DFT results

r²SCAN run on Sr₆CaY₂Cu₆Ga₃O₂₁ (Cc, monoclinic) finished: conventional cell volume (156 atoms) = 2003 Å³